compound, symmetry, theory, result
SiGe(110) covered by Hg₂GeSe₄(001), -, r²SCAN+rVV10, work of separation 1.12 J/m²; shortest distance across 2.24 Å; interface dipole -0.535 eV
RuBaAs, "P4/nmm, tetragonal", HSEsol, lowest optical phonon at the zone centre (negative if imaginary) 65.55 cm⁻¹
Na2EuMgSb2, Pmc21, r²SCAN+rVV10, quadrupole coupling size (Mg) 4.30 MHz; highest NQR line (Mg) 1.16 MHz
La₄Sb₂PTe, "P2/m, monoclinic", r²SCAN+rVV10, formation energy -1.68 eV per atom